Computed values

r²SCAN+D3(BJ)-ATM gives HgZnSe2 (R3m) a unit-cell volume (hexagonal axes) of 616.1 Å³, a number of formula units Z of 6 and a volume per atom of 25.67 Å³.
HSE12 gives hexagonal Ba2PdNiSb2 (P-6m2) (remark: doubtful) a unit-cell volume (6 atoms) of 178.0 Å³.
GFN1-xTB (tight binding) gives monoclinic ZrTiSe6 (Pm) a unit cell volume of 160.3 Å³, a number of formula units Z of 1 and a volume per atom of 20.04 Å³.
HSEsol gives tetragonal TaNi2Al2Ge (I4/mmm) a cell volume (Z = 4) of 312.0 Å³.